Compound & Symmetry & Method & Remark & Total spin moment per formula unit [μB] \\
\hline
Fe$_{3}$Ir$_{4}$In & Pmmm, no. 47 & LDA & another spin order may be lower & 11.33 \\